Simulation summary

CuAu-ordered Ga2AsP by GFN1-xTB (tight binding) => energy of mixing from GaAs and GaP in the F-43m structure -20.54 meV/atom